Simulation summary

compound & space group & method & remark & ΔE$_f$ [eV atom⁻¹] & experimental value \\
\hline
NiMgLi$_2$O$_4$ & I4/mmm & r2SCAN & - & -1.81 & - \\
TlPbCo2Br8 & R-3 & r2SCAN+U+rVV10 & - & -0.67 & - \\
CsClF$_6$ & R$\bar{3}$m & r2SCAN & - & -1.30 & - \\
thenardite (Na$_2$SO$_4$) & - & LDA & - & -2.10 & formation enthalpy = -1384.5 kJ/mol (298 K) \\
NiCaSi$_2$ & Cmcm & mBEEF & doubtful: it includes the strain energy of another functional's geometry & -0.53 & - \\
PdLiH$_2$F$_8$ & P$\bar{1}$ & r2SCAN+rVV10 & - & -1.71 & - \\
C10H6O4N4 & Fmmm & r2SCAN+rVV10 & - & -0.31 & - \\
BaPtO3 & Cmcm & revTPSS & doubtful: it includes the strain energy of another functional's geometry & -1.42 & - \\
β-SiB$_3$ & - & r2SCAN & - & -0.04 & - \\
Ga$_2$InB$_2$P$_5$ & R3m & r2SCAN+SOC & - & -0.14 & - \\
UPbNa$_2$Se$_4$ & P2/m & r2SCAN+rVV10 & - & -1.30 & - \\
PaIn$_2$SrI$_8$ & P2/m & r2SCAN+rVV10 & - & -1.07 & - \\
PtCs$_2$S$_2$ & Immm & WC & - & -1.11 & - \\
K$_2$H$_2$Te & C2/c & r2SCAN & - & -0.74 & - \\
RuCu$_3$S$_4$ & I$\bar{4}$2m & r2SCAN & - & -0.34 & - \\
Au$_5$Pd$_4$ & C2/m & LDA & - & -0.09 & - \\
ZrPd$_2$CoO$_6$ & P6$_3$/mcm & r2SCAN+U & - & -1.40 & - \\
Ni$_2$CoMgB & P4/mmm & r2SCAN & - & -0.15 & - \\
HgCd2SeS2 & Cmc21 & r2SCAN+rVV10 & - & -0.58 & - \\
C$_{12}$H$_{18}$Cd$_2$Cl$_4$N$_6$S$_2$ & P$\bar{1}$ & LDA & - & -0.39 & - \\
Ag3NpSe4 & C2/m & r2SCAN & - & -0.67 & - \\
NbTi$_2$SiGe$_5$ & C2 & r2SCAN & - & -0.40 & - \\
InCrO$_4$ & P$\bar{3}$m1 & PBEsol & - & -1.65 & - \\
AlW$_2$V$_2$ & C2/m & r2SCAN & - & -0.11 & - \\
Ti$_5$In$_2$N$_3$ & R$\bar{3}$m & r2SCAN & - & -1.35 & - \\
AuPt2Zn & I-4m2 & r2SCAN+rVV10 & - & -0.21 & - \\
AlZn$_3$Mg$_2$ & R$\bar{3}$m & r2SCAN & - & -0.10 & - \\
CdPdLa$_2$Sb$_2$O$_2$ & P$\bar{4}$m2 & MACE-MPA-0 (machine-learned potential) & - & -1.86 & - \\
Sr$_4$OI$_6$ & P6$_3$mc & r2SCAN+rVV10 & - & -2.19 & - \\
BaKB$_5$O$_9$ & P2$_1$/c & rev-vdW-DF2 & - & -2.67 & - \\
Ir$_3$La$_4$ & R$\bar{3}$m & r2SCAN & - & -0.70 & - \\
ZnRh$_2$W & Fm$\bar{3}$m & PBEsol & - & -0.09 & - \\